DFT results

- TiCrP [P-62m]: DFT (r2SCAN) logarithmic derivative of the magnetic moment with respect to volume 8.99, bulk modulus 203 GPa
- KNbOCl4 [C2]: r2SCAN+rVV10 energy above the ground-state hull 0.0 meV per atom, E<sub>coh</sub> 4.36 eV atom⁻¹, D<sub>calc</sub> 2.91 g/cm3
- intermetallic Mn<sub>3</sub>Ir [P6<sub>3</sub>/mmc, No. 194], (10-10) surface, top layer 2 Mn, then MnIr: DFT (r2SCAN) azimuthally averaged tensile surface stress 1.0 N/m
- KZn2(BO3)Br2 [R32]: DFT (r2SCAN) elastic tensor component C<sub>11</sub> 89.7 GPa, elastic tensor component C<sub>12</sub> 36.1 GPa, elastic tensor component C<sub>13</sub> 20.2 GPa, elastic tensor component C<sub>33</sub> 31.6 GPa, elastic tensor component C<sub>44</sub> 6.3 GPa, elastic tensor component C<sub>14</sub> 3.1 GPa